| Formula | Space group | Case | Functional | Volume [Å³/atom] |
|---|---|---|---|---|
| 2H-tin(IV) sulfide | No. 164 | - | r2SCAN+rVV10 | 23.1 |
| monoclinic elemental fluorine | No. 12 | - | HSE06+D3 | 16.0 |
| trigonal CaLaPt₂As₂ | No. 164 | - | DFT (r2SCAN) | 22.0 |
| orthorhombic AgPbSbTe₃ | No. 44 | - | r2SCAN+rVV10 | 30.0 |
| Sc3Ti2NbN6 | C2/m | - | DFT (r2SCAN) | 10.5 |
| Rh4NiCu5 | P3m1 | +1% biaxial strain in the (0001) plane | DFT (r2SCAN) | 12.7 |
| Zr2AuAg | Pmma | - | PET-OMAD-S (machine-learned potential) | 19.3 |
| tetragonal Ba₂H₂BrI | No. 99 | - | PBEsol+D3(BJ) | 24.7 |